Ir3LaP in I4mm was studied in DFT (r2SCAN), where its EFG asymmetry parameter η at the La site equals 0.00, its P-site V_zz equals -3.59 ×10²¹ V/m² and its EFG asymmetry parameter η at the P site equals 0.00.
Sr6IrC2N7 in P21212 was studied in DFT (r2SCAN), where its EFG asymmetry parameter η at the C site equals 0.03.